formula & symmetry & system & method & remark & absolute Seebeck coefficient S(T = 600 K) at doping level N = 1e+18 cm⁻³ [uV/K] & absolute Seebeck coefficient S(T = 600 K) at doping level N = 1e+19 cm⁻³ [uV/K] & absolute Seebeck coefficient S(T = 600 K) at doping level N = 1e+20 cm⁻³ [uV/K] & absolute Seebeck coefficient S(T = 600 K) at doping level N = 1e+21 cm⁻³ [uV/K] \\
\hline
SrAl2SiO3N2 & P212121 & holes & r2SCAN with spin–orbit coupling & The holes are so heavy that they may hop rather than move in bands, which the calculation assumes & 772 & 573 & 375 & 178 \\